Compound  Space group  Case  Theory  Remark  Result
geikielite (MgTiO3)  R-3  holes  r²SCAN + spin-orbit coupling  -  highest power factor over relaxation time (300 K) 33 ×10¹⁰ W/(m K² s); highest power factor over relaxation time (600 K) 39 ×10¹⁰ W/(m K² s); highest power factor over relaxation time (900 K) 39 ×10¹⁰ W/(m K² s)
KSn2Cl5  I4/mcm  electrons as charge carriers  HSE06 + spin-orbit coupling  -  highest power factor over relaxation time (300 K) 15 ×10¹⁰ W/(m K² s); highest power factor over relaxation time (600 K) 34 ×10¹⁰ W/(m K² s); highest power factor over relaxation time (900 K) 51 ×10¹⁰ W/(m K² s)
marcasite-type ruthenium ditelluride  -  electrons as charge carriers  HSE06 + spin-orbit coupling  -  highest power factor over relaxation time (300 K) 33 ×10¹⁰ W/(m K² s); highest power factor over relaxation time (600 K) 84 ×10¹⁰ W/(m K² s); highest power factor over relaxation time (900 K) 120 ×10¹⁰ W/(m K² s)
TaRuSb  F-43m  holes  r²SCAN + spin-orbit coupling  The undoped crystal's own electrons and holes change the coefficient by 10 μV/K or more up to 10¹⁹ per cm³ at 900 K, and the second set's often at heavier doping and lower temperature too. Those values hang on the gap, and on giving electrons and holes the same relaxation time. HSE06 gives these bands a gap of 1.27 eV  highest power factor over relaxation time (with a coefficient of at least 100 microvolt per K, 300 K) 22 ×10¹⁰ W/(m K² s)